Computed values

Nd4O4Se3 [Amm2], holes / DFT-HSE06 / 900 K Seebeck coefficient when doped to 1e+18 carriers per cubic centimeter: 726 μV K⁻¹ / 900 K Seebeck coefficient when doped to 1e+19 carriers per cubic centimeter: 528 μV K⁻¹ / 900 K Seebeck coefficient when doped to 1e+20 carriers per cubic centimeter: 330 μV K⁻¹ / 900 K Seebeck coefficient when doped to 1e+21 carriers per cubic centimeter: 131 μV K⁻¹
metaboric acid [P2₁/c], holes / HSE06+SOC (remark: The holes are so heavy that they may hop rather than move in bands, which the calculation assumes) / 900 K Seebeck coefficient when doped to 1e+18 carriers per cubic centimeter: 889 μV K⁻¹ / 900 K Seebeck coefficient when doped to 1e+19 carriers per cubic centimeter: 691 μV K⁻¹ / 900 K Seebeck coefficient when doped to 1e+20 carriers per cubic centimeter: 492 μV K⁻¹ / 900 K Seebeck coefficient when doped to 1e+21 carriers per cubic centimeter: 295 μV K⁻¹
SnCuLa [P6₃/mmc], holes / HSE06+SOC / 900 K Seebeck coefficient when doped to 1e+18 carriers per cubic centimeter: -23 μV K⁻¹ / 900 K Seebeck coefficient when doped to 1e+19 carriers per cubic centimeter: -23 μV K⁻¹ / 900 K Seebeck coefficient when doped to 1e+20 carriers per cubic centimeter: -22 μV K⁻¹ / 900 K Seebeck coefficient when doped to 1e+21 carriers per cubic centimeter: 3 μV K⁻¹
ZnCd₂O₃ [Imm2], holes / HSE06+SOC / 900 K Seebeck coefficient when doped to 1e+18 carriers per cubic centimeter: 798 μV K⁻¹ / 900 K Seebeck coefficient when doped to 1e+19 carriers per cubic centimeter: 611 μV K⁻¹ / 900 K Seebeck coefficient when doped to 1e+20 carriers per cubic centimeter: 414 μV K⁻¹ / 900 K Seebeck coefficient when doped to 1e+21 carriers per cubic centimeter: 222 μV K⁻¹
La2Ti2O5Se2 [C2/m], electrons / r2SCAN+SOC (remark: The undoped crystal's own electrons and holes change the coefficient by 10 μV/K or more up to 10¹⁹ per cm³ at 900 K, and the second set's often at heavier doping and lower temperature too. Those values hang on the gap, and on giving electrons and holes the same relaxation time. r2SCAN usually makes a gap too narrow. HSE06 gives these bands a gap of 1.50 eV) / 900 K Seebeck coefficient when doped to 1e+18 carriers per cubic centimeter: -90 μV K⁻¹ / 900 K Seebeck coefficient when doped to 1e+19 carriers per cubic centimeter: -472 μV K⁻¹ / 900 K Seebeck coefficient when doped to 1e+20 carriers per cubic centimeter: -307 μV K⁻¹ / 900 K Seebeck coefficient when doped to 1e+21 carriers per cubic centimeter: -141 μV K⁻¹
HgBaS₂ [Pmc2₁], holes / HSE06+SOC / 900 K Seebeck coefficient when doped to 1e+18 carriers per cubic centimeter: 720 μV K⁻¹ / 900 K Seebeck coefficient when doped to 1e+19 carriers per cubic centimeter: 521 μV K⁻¹ / 900 K Seebeck coefficient when doped to 1e+20 carriers per cubic centimeter: 326 μV K⁻¹ / 900 K Seebeck coefficient when doped to 1e+21 carriers per cubic centimeter: 146 μV K⁻¹
Al₄MgO₇ [C2/c], holes / r2SCAN+SOC / 900 K Seebeck coefficient when doped to 1e+18 carriers per cubic centimeter: 847 μV K⁻¹ / 900 K Seebeck coefficient when doped to 1e+19 carriers per cubic centimeter: 649 μV K⁻¹ / 900 K Seebeck coefficient when doped to 1e+20 carriers per cubic centimeter: 451 μV K⁻¹ / 900 K Seebeck coefficient when doped to 1e+21 carriers per cubic centimeter: 257 μV K⁻¹
beta-NaFeO2-type magnesium tin nitride, holes / HSE06+SOC / 900 K Seebeck coefficient when doped to 1e+18 carriers per cubic centimeter: 755 μV K⁻¹ / 900 K Seebeck coefficient when doped to 1e+19 carriers per cubic centimeter: 557 μV K⁻¹ / 900 K Seebeck coefficient when doped to 1e+20 carriers per cubic centimeter: 362 μV K⁻¹ / 900 K Seebeck coefficient when doped to 1e+21 carriers per cubic centimeter: 188 μV K⁻¹
stannite-type copper zinc germanium selenide, electrons in the conduction band / r2SCAN+SOC (remark: The undoped crystal's own electrons and holes change the coefficient by 10 μV/K or more up to 10¹⁸ per cm³ at 300 K, up to 10¹⁹ at 600 K and up to 10²⁰ at 900 K, and the second set's often at heavier doping and lower temperature too. Those values hang on the gap, and on giving electrons and holes the same relaxation time. r2SCAN usually makes a gap too narrow. HSE06 gives these bands a gap of 0.73 eV) / 900 K Seebeck coefficient when doped to 1e+18 carriers per cubic centimeter: -77 μV K⁻¹ / 900 K Seebeck coefficient when doped to 1e+19 carriers per cubic centimeter: -111 μV K⁻¹ / 900 K Seebeck coefficient when doped to 1e+20 carriers per cubic centimeter: -153 μV K⁻¹
zirconium diphosphide [Pnma], electrons in the conduction band / HSE06+SOC / 900 K Seebeck coefficient when doped to 1e+18 carriers per cubic centimeter: -7 μV K⁻¹ / 900 K Seebeck coefficient when doped to 1e+19 carriers per cubic centimeter: -7 μV K⁻¹ / 900 K Seebeck coefficient when doped to 1e+20 carriers per cubic centimeter: -8 μV K⁻¹ / 900 K Seebeck coefficient when doped to 1e+21 carriers per cubic centimeter: -20 μV K⁻¹
Zn₃TeSe₂ [Cc], electrons in the conduction band / r2SCAN+SOC / 900 K Seebeck coefficient when doped to 1e+18 carriers per cubic centimeter: -375 μV K⁻¹ / 900 K Seebeck coefficient when doped to 1e+19 carriers per cubic centimeter: -190 μV K⁻¹ / 900 K Seebeck coefficient when doped to 1e+20 carriers per cubic centimeter: -69 μV K⁻¹
AlInCu₂S₄ [I4̄2m], holes / HSE06+SOC / 900 K Seebeck coefficient when doped to 1e+18 carriers per cubic centimeter: 765 μV K⁻¹ / 900 K Seebeck coefficient when doped to 1e+19 carriers per cubic centimeter: 566 μV K⁻¹ / 900 K Seebeck coefficient when doped to 1e+20 carriers per cubic centimeter: 371 μV K⁻¹ / 900 K Seebeck coefficient when doped to 1e+21 carriers per cubic centimeter: 191 μV K⁻¹